Task: estimate the DFT-r2SCAN result for Pd5Ga6 (space group Immm).
Answer: Pd 4d PDOS at EF (states/eV/Pd atom) 0.25, Ga 4s PDOS at EF (states/eV/Ga atom) 0.11 and Ga 4p PDOS at EF (states/eV/Ga atom) 0.28

Task: estimate the DFT-r2SCAN result for Bi2MgMnO6 (bismuth magnesium manganese oxide) (space group R3, #146).
Answer: heat of formation -1.86 eV per atom

Task: estimate the DFT-PBEsol result for InBN2 (space group P3m1, #156) (remark: doubtful: the cell is unstable against strain in DFT).
Answer: elastic modulus C11 30.35 GPa, elastic modulus C12 330.5 GPa, elastic modulus C13 110.0 GPa, elastic modulus C33 562.9 GPa and elastic modulus C44 48.71 GPa

Q: What does DFT-r2SCAN give for MgCdZn2S4 (magnesium cadmium zinc sulfide) (space group P-42m, #111) (+2% biaxial strain in (001), no Poisson relaxation)?
A: The lowest zone-center optical phonon frequency (negative if imaginary) is 73.76 1/cm.

Q: What does r2SCAN+U give for Co4InO8 (cobalt indium oxide) (space group C2/m, #12)?
A: The bandgap pressure coefficient αP is -13.7 meV/GPa, the theoretical volumetric deformation potential of the energy gap is 1.83 eV, the fractional change in magnetic moment per fractional change in volume is 1.89 and the bulk modulus (K) is 134 GPa.

Task: estimate the LDA (VWN) result for the Hf-Rh compound HfRh (space group P4/mmm, #123) (at the lattice parameters of TiRh).
Answer: theoretical bandgap energy 0.00 eV
In experiments on unstrained HfRh (phase not stated), the band gap is 0 eV (a metal, no gap).

Q: What does r2SCAN+rVV10 with HSE06 band edges give for the Se vacancy (V_Se) in BaSb2Se4 (space group P2_1/c, #14) (4e Wyckoff site, (x, y, z) = (0.23, 0.16, 0.57)) (remark: further charges may be stable)?
A: The number of unpaired spins in charge state +2 is 0.00, the number of unpaired spins in charge state +1 is 1 and the number of unpaired spins in charge state 0 is 0.00.

Task: estimate the DFT-r2SCAN result for the Sr-Au-In-Al compound SrAu6In2Al2 (space group C2/m, #12).
Answer: atomic volume 20.4 Å3/atom